First-principles data

Li₄OsO₅ (I4/m)
functional: r2SCAN
electron effective mass for density of states calculations: 5.9 m₀
effective density of states at the conduction band edge at 300 K: 3.6e+20 cm⁻³
CB1–CB2 separation within the CBM spin channel: 0.35 eV
hole effective mass m_h*: 5.6 m₀
hole DOS mass m_dh: 12 m₀
effective density of states in the valence band at 300 K: 9.8e+20 cm⁻³